formula & space group & functional & remark & total magnetic moment per formula unit [μB] \\
\hline
RuNi₃Li₂O₈ & C2/m & r2SCAN+U & the magnetic order is undecided & 2.00 \\
NpBi & Fm-3m & WC & - & 3.98 \\
GaNiCoTi & P4mm & DFT (PBE) & another spin order may be lower & 0.87 \\
FeMnS₂ & P-4m2 & HSE06+D3(BJ) & - & 7.0 \\